Simulation summary

NdRu2P2 in I4/mmm / PBEsol+DMFT (remark: not the ground state) / electronic heat capacity coefficient γ: 5.830 mJ/(mol K²)
Ti5Ga in Cmmm, on the lattice of Ti5Sn / PBEsol+DMFT / electronic heat capacity coefficient γ: 29.070 mJ/(mol K²)